Calculated properties

The (110) face of cubic BiSnAu (F-43m, no. 216) (4.8-Å-thick slab) was studied in HSE06 hybrid DFT (remark: doubtful: it includes the strain energy of another functional's geometry), where its surface energy per unit area equals 0.3 J/m².
The (100) face of monoclinic V<sub>3</sub>AlO<sub>9</sub> (C2/c, no. 15) was studied in r2SCAN meta-GGA, where its surface energy per unit area equals 0.7 J/m².
The (100) face of tetragonal NpOS (P4/nmm, no. 129) (7.5-Å-thick slab) was studied in MACE-MPA-0 (machine-learned potential), where its surface energy per unit area equals 0.9 J/m².
The (10-1) surface of Au3F8 (P21/c) (ending in F over AuF2, F and Au) was studied in r2SCAN+rVV10, where its surface energy per unit area equals 0.3 J/m².
Within SCAN+rVV10, the (111) face of cubic Pt<sub>3</sub>Mg (Pm-3m, no. 221) (6.8-Å-thick slab) (remark: doubtful: it includes the strain energy of another functional's geometry) is found to have a surface energy per unit area of 2.0 J/m².
Within DFT (PBEsol), the (001) face of monoclinic Pd<sub>2</sub>CoCa<sub>2</sub>Si (C2/m, no. 12) (non-spin-polarized) is found to have a surface energy per unit area of 1.2 J/m².
Within r2SCAN+rVV10, the (011) face of orthorhombic NbK<sub>3</sub>S<sub>4</sub> (Pnma, no. 62) (top layer S, then S) is found to have a surface energy per unit area of 0.4 J/m².
The (130) face of tetragonal Al<sub>4</sub>GaSb<sub>5</sub> (I-4, no. 82) was studied in r2SCAN meta-GGA, where its surface energy per unit area equals 0.7 J/m².
Within HISS, the (100) face of tetragonal Sc<sub>4</sub>SiPS<sub>2</sub> (I-4m2, no. 119) (13.1-Å-thick slab) (remark: doubtful: it includes the strain energy of another functional's geometry) is found to have a surface energy per unit area of 0.8 J/m².
Within r2SCAN meta-GGA, the (001) face of orthorhombic Sc<sub>3</sub>Se (Cmcm, no. 63) (top layer a half layer of ScSe, then Sc) is found to have a surface energy per unit area of 1.2 J/m².
Within r2SCAN meta-GGA, the (11-1) surface of Mg2Si2As3P (C2) is found to have a surface energy per unit area of 0.8 J/m².
The (041) face of orthorhombic ZnLaCsTe<sub>3</sub> (Cmcm, no. 63) was studied in r2SCAN+rVV10, where its surface energy per unit area equals 0.4 J/m².
The (010) surface of Sc6Sb5Te (C2/m) (18.5 Å film) was studied in PET-MAD-S 1.6 (machine-learned potential), where its surface energy per unit area equals 1.2 J/m².
Within r2SCAN meta-GGA, the (100) face of cubic Au<sub>5</sub>Ca (F-43m, no. 216) (top layer a half layer of Au, then 2 Au) is found to have a surface energy per unit area of 0.9 J/m².
Within r2SCAN meta-GGA, the (01-15) face of rhombohedral CuSiAsS (R3m, no. 160) (remark: may be polar) is found to have a surface energy per unit area of 0.8 J/m².
Within r2SCAN meta-GGA, the (110) face of orthorhombic Mo<sub>3</sub>W (Ibam, no. 72) (remark: perhaps lowered by a distortion) is found to have a surface energy per unit area of 2.7 J/m².
The (100) face of tetragonal PtRhW (I4mm, no. 107) (4.1-Å-thick slab) was studied in DFT-LDA (remark: doubtful: it includes the strain energy of another functional's geometry), where its surface energy per unit area equals 3.4 J/m².
Within r2SCAN meta-GGA, the (110) face of orthorhombic Ir<sub>2</sub>FeW (Cmcm, no. 63) is found to have a surface energy per unit area of 2.8 J/m².
The (331) face of cubic AlZnCu<sub>6</sub> (Fm-3m, no. 225) was studied in r2SCAN meta-GGA, where its surface energy per unit area equals 1.7 J/m².
The (101) face of tetragonal RhNiMg<sub>2</sub>Sb<sub>2</sub> (P-4m2, no. 115) (non-spin-polarized) was studied in r2SCAN meta-GGA, where its surface energy per unit area equals 1.0 J/m².
The (001) face of monoclinic Zn<sub>2</sub>Zr<sub>4</sub>O (C2/m, no. 12) was studied in DFT (PBEsol), where its surface energy per unit area equals 1.8 J/m².
Within r2SCAN meta-GGA, the (11-21) face of trigonal SnAl<sub>2</sub>Ga<sub>3</sub>Y<sub>3</sub>O<sub>14</sub> (P321, no. 150) is found to have a surface energy per unit area of 1.2 J/m².
Within DFT (PBEsol), the (213) face of tetragonal Al<sub>2</sub>VTi (I4/mmm, no. 139) is found to have a surface energy per unit area of 2.2 J/m².
The (11-20) face of rhombohedral WB<sub>2</sub> (R-3m, no. 166) (6.0-Å-thick slab) was studied in DFT (PBEsol), where its surface energy per unit area equals 3.2 J/m².
Within DFT (PBEsol), the (110) face of tetragonal MnWTa<sub>2</sub> (P4/mmm, no. 123) (6.6-Å-thick slab) is found to have a surface energy per unit area of 3.2 J/m².
The (110) surface of V2SiS4 (Fd-3m) was studied in r2SCAN meta-GGA, where its surface energy per unit area equals 0.9 J/m².
The (110) face of monoclinic SnMgCuLiS<sub>4</sub> (Pc, no. 7) was studied in r2SCAN meta-GGA, where its surface energy per unit area equals 0.4 J/m².
The (10-10) face of hexagonal In<sub>6</sub>CaSrBaO<sub>12</sub> (P-6, no. 174) was studied in r2SCAN meta-GGA, where its surface energy per unit area equals 1.1 J/m².
Within r2SCAN meta-GGA, the (010) surface of Mg2GaAsN4 (Pmn21) is found to have a surface energy per unit area of 1.4 J/m².
Within HISS, the (001) face of orthorhombic TaTi<sub>2</sub>Ge<sub>6</sub> (C222, no. 21) (20.2-Å-thick slab) (remark: doubtful: it includes the strain energy of another functional's geometry) is found to have a surface energy per unit area of 1.9 J/m².
Within r2SCAN+D4, the (02-21) surface of LiSbS2 (R-3) is found to have a surface energy per unit area of 0.4 J/m².
Within r2SCAN meta-GGA, the (010) face of orthorhombic TlO<sub>4</sub>Cl (Pnma, no. 62) (8.6-Å-thick slab) is found to have a surface energy per unit area of 0.2 J/m².